[r2SCAN] CoPt₂Ni, (100) surface slab, film thickness ca. 9 Å, Miller indices {110} in the underlying tetragonal lattice, Ru substitution at the outermost Pt positions (remark: doubtful): electron work function = 4.7 eV
[r2SCAN] CaSc₂Hf₂N₅(312̄) surface (space group No. 12): electron work function = 2.0 eV
[r2SCAN] BiRe2O6 (space group C2/c), (401) surface: electron work function = 4.9 eV
[r2SCAN] ZrRhSi(101) surface (space group No. 62), ZrSi termination above Zr: electron work function = 3.6 eV